Calculated properties

* KTlAl2Se4 (space group I422): DD-r2SCANH with spin-orbit coupling DD-r2SCANH minimum direct gap minus fundamental gap 0.06 eV
* NaAlVO₄ (space group Cmc2₁, No. 36): r2SCAN+U net spin moment 0.00 μB/atom
* Be₂BCN (space group P6₃/mmc, No. 194): hybrid DFT (HSE06) calculated E_g 2.05 eV
* YbCu₄Cd (space group F-43m, No. 216): PBEsol with the coupling to phonons electronic specific heat coefficient γ 12.80 mJ/(mol K²)
* CsRbHfF6 (space group F-43m): DFT (r2SCAN) clamped-ion dielectric permittivity ε(∞) 2.02, lowest zone-center optical phonon frequency -40 cm^-1, top of the phonon spectrum at Γ with the LO–TO correction applied 589 cm^-1
* NaAuTe₂ (space group P4/mbm, No. 127): r2SCAN+rVV10 volume per atom 29.4 Å3/atom
* CoSbS (space group P2₁3, No. 198): DFT (r2SCAN) net spin moment 0.00 μB/atom
* CsAc₅Bi₄S₂ (space group P-3m1, No. 164): hybrid DFT (HSE06) calculated min. direct gap 0.83 eV
* Li2MgPb3 (space group P4/mmm): DFT (r2SCAN) intermediate principal plasma energy normalized to the largest 1
* CaRh₂Si₂ (space group I4/mmm, No. 139): DFT-PBEsol (remark: without LO-TO splitting) highest optical phonon frequency at Γ 423 cm^-1
* VNiP (space group P-62m, No. 189): DFT (r2SCAN) largest atomic magnetic moment 1.29 Bohr magnetons, magnetization 0.53 T, absolute value of the spin polarization at E_F 30 %, energy gain of the FM state over the most stable alternative spin configuration 11 meV per magnetic atom
* La₃Cr₂N₆ (space group I4/mmm, No. 139): DFT-PBE largest atomic magnetic moment 0.75 Bohr magnetons, magnetization 0.00 T, absolute value of the spin polarization at E_F 0.0 %, energy gain of the FM state over the most stable alternative spin configuration -23 meV per magnetic atom
* CsInSe2 (space group I-42d): r2SCAN+rVV10 conduction-band effective mass 0.35 m_0
* Ba2CaSb2 (space group P-3m1): hybrid DFT (HSE06) calculated E_g 0.74 eV
* TiNbC₂ (space group P4/mmm, No. 123): PET-OMAD-S (machine-learned potential) volume per atom 10.5 Å3/atom
* MgSn₅O₆ (space group P4mm, No. 99), (001) in-plane biaxial strain of +1.5%: r2SCAN+rVV10 conduction-band effective mass 0.37 m_0